DFT results

| formula | space group | functional | result |
|---|---|---|---|
| WTe2 | R3m | r²SCAN+rVV10 | unit cell volume (hexagonal axes) 234.4 Å³; number of formula units Z 3 |
| TaMo3 | Immm | EAM (force field) | unit cell volume 128.9 Å³; number of formula units Z 2; volume per atom 16.11 Å³ |
| Au2Pb2BiSb | P-4m2 | SCAN+rVV10 | unit cell volume (6 atoms) 162.2 Å³; volume per atom 27.03 Å³ |
| NbGe2Sb | R3m | r2SCAN | unit cell volume (hexagonal axes, Z = 3) 248.5 Å³; volume per atom 20.71 Å³ |
| Tl2BaTe2 | R-3m | r²SCAN+rVV10 | unit cell volume (hexagonal axes, 15 atoms) 572.6 Å³ |
| Pb2SnTi3O9 | P-3m1 | r²SCAN+rVV10 | unit cell volume 180.4 Å³; number of formula units Z 1; volume per atom 12.03 Å³ |
| W8Ru | I4/mmm | r2SCAN | unit cell volume (18 atoms) 282.7 Å³ |
| HfZrTi2O8 | P422 | PET-OMAD-S (machine-learned potential) | unit cell volume 123.8 Å³; number of formula units Z 1; volume per atom 10.32 Å³ |
| Cs2RbBaBi4O12 | P4/mmm | r²SCAN+rVV10 | unit cell volume (Z = 1) 313.2 Å³ |
| ScTa(AsO4)2(SO4) | Cc | r2SCAN | unit cell volume 1060 Å³; number of atoms in the cell 68; volume per atom 15.59 Å³ |
| CuZnNiF6 | P42nm | r²SCAN+U | unit cell volume (18 atoms) 202.5 Å³ |
| MgNbVB6 | P-6m2 | r2SCAN | unit cell volume (Z = 1) 78.39 Å³; volume per atom 8.710 Å³ |
| Pt7Ni2 | P-31m | PET-OMat-S (machine-learned potential) | unit cell volume (9 atoms) 132.4 Å³ |
| Pd6Ge2As | P-62m | r2SCAN | unit cell volume (Z = 1) 136.5 Å³ |
| Ti3Zn3N | Fd-3m | r2SCAN | unit cell volume (Z = 16) 1482 Å³ |
| VMo7Br16Cl8 | Cm | r²SCAN+U+rVV10 | unit cell volume 1818 Å³; number of formula units Z 2 |
| Li3Ta7O19 | P63/m | HSE06 | unit cell volume (Z = 2) 669.3 Å³ |
| Li10Au3Zn4GaAl2As10 | C2 | HSE06 | unit cell volume 1061 Å³; number of formula units Z 2 |
| η-Ti4Ni2O | - | r²SCAN+D4 | unit cell volume (Z = 16) 1426 Å³ |
| SiO2 | I-42d | r2SCAN | unit cell volume 508.3 Å³; number of formula units Z 12 |
| Ta4Nb3 | I4/mmm | PET-OMat-S (machine-learned potential) | unit cell volume (Z = 2) 255.7 Å³ |
| chromium(III) oxide (Cr2O3) | R-3c | PBE0 | unit cell volume (hexagonal axes, Z = 6) 288.3 Å³ |
| Sc6In3P2N | C2/m | PBEsol | unit cell volume (24 atoms) 473.9 Å³ |
| FeCu3F7 | Cmmm | PET-OMat-S (machine-learned potential) | unit cell volume 276.6 Å³; number of formula units Z 2 |
| Ni3In2Bi | P-6m2 | r2SCAN | unit cell volume 107.0 Å³; number of formula units Z 1 |
| MgNiGe2O6 | C2/c | r²SCAN+U | unit cell volume (Z = 4) 432.4 Å³ |
| SrPtZn2Ga | Imm2 | r2SCAN | unit cell volume 200.9 Å³; number of formula units Z 2 |
| tungsten carbide (WC) | P63mc | PBE | unit cell volume (Z = 4) 102.2 Å³; volume per atom 12.77 Å³ |
| CoIr7 | Fm-3m | r2SCAN | unit cell volume 446.2 Å³; number of atoms in the cell 32 |
| Sc3SbGa4O12 | P2 | PBEsol | unit cell volume 238.7 Å³; number of atoms in the cell 20; volume per atom 11.94 Å³ |
| Ta3Ag2 | I4/mmm | MACE-MPA-0 (machine-learned potential) | unit cell volume 179.2 Å³; number of atoms in the cell 10; volume per atom 17.92 Å³ |
| LuSb2O4Br | P4/mmm | r2SCAN | unit cell volume 128.2 Å³; number of formula units Z 1 |